Calculated properties

HoMnB4 (Pbam, #55) was studied in r²SCAN, where its ΔE_hull equals 0.0 meV atom⁻¹, its DOS at the Fermi level equals 0.29 per eV per atom, its unrenormalized Sommerfeld coefficient γ_0 equals 4.14 mJ/(mol K²), its theoretical density equals 7.62 g/cm^3 and its net magnetic moment excluding 4f moments equals 0.00 μB per formula unit.